First-principles data

At the DFT (LDA) level, a sheet of Bi5SbTe9 (Cm) (1 layer) shows a cleaving energy of 0.29 J m⁻².
At the r2SCAN+rVV10 level, LaSn (Cmcm) shows an E_form of -0.94 eV atom⁻¹.
According to DFT-PBEsol, BaRuBH (P4/nmm) has a ρ(300 K) of 176.0 micro-ohm cm.
According to r2SCAN+rVV10, full-Heusler Fe₂TaAl has a theoretical density of 10.60 g cm⁻³, an E_hull (compound itself excluded from the hull) of -67 meV per atom and an E_coh of 5.78 eV atom⁻¹.
According to DFT (r2SCAN), tetragonal K₄CuO₄ (I4/m, #87) has an E_form of -1.13 eV atom⁻¹.
At the r2SCAN+rVV10 level, monoclinic Bi₃InO₅Te (Pc, #7) shows a mean atomic volume of 18.0 A^3/atom.
At the DFT (r2SCAN) level, NiMn2FeO6 (P1) shows a mean atomic volume of 9.6 A^3/atom.
According to r2SCAN+U, triclinic Li₅Mn₃F₁₂ (P1, #1) has a magnetic moment of 0.00 μ_B/atom.
According to DFT (r2SCAN), hexagonal Lu₂Os₃Al (P6₃/mmc, #194) has a mean atomic volume of 17.4 A^3/atom.
Experimentally, SiC (β (cubic), F-43m) at ambient pressure has a bulk modulus of 224 GPa. According to DFT-PBEsol, 3C-SiC (F-43m) (at 10 GPa) has a K0 of 259 GPa.
According to DFT (r2SCAN), orthorhombic Hf₄Mn₅Fe₃ (Amm2, #38) has a theoretical density of 10.58 g cm⁻³, an E_hull (compound itself excluded from the hull) of 60 meV per atom, an E_coh of 4.79 eV atom⁻¹ and a DOS(EF) of 0.51 per eV per atom.
At the DFT (LDA) level, sudburyite (palladium antimonide) ((0001)-plane biaxial strain: +3%, cell clamped out of plane) shows a N(E) within ~0.2 eV of EF of 0.505 states/eV per atom, an average band velocity magnitude at EF of 7.597 10⁵ m/s, a strain energy of 28.74 meV per atom and an average in-plane stress (tensile positive) of 6.903 GPa.